First-principles data

compound	symmetry	theory	width of the energy window where the principal components of Re ε differ in sign [eV]	chroma C*	L*	CIELAB red–green component	yellowness (b*)	smallest principal value of ħω_p [eV]
Pd4Ca3Ge4	Immm	DFT-r2SCAN	0.00	6	78.8	-2	5	3.12
Ga2NiLi	Fm-3m	r²SCAN+rVV10	0.00	15	74	-4	-14	7.29